Reported measurements

formula	Sommerfeld coefficient (measured) [mJ/(mol K²)]
W0.85Re0.15 (Im-3m, A2 (bcc))	2.1
CeRhSi3 (I4mm, BaNiSn3 type, normal state)	110
Pu	17
Fe (bcc)	5
CeCu2Si2 (sample 3)	1270
U0.85La0.15Al2 (spin-fluctuation enhanced, zero field)	238.29
Ce0.925La0.075Ru2Si2 (approximate critical composition)	600
Ag5Pb2O6	3.42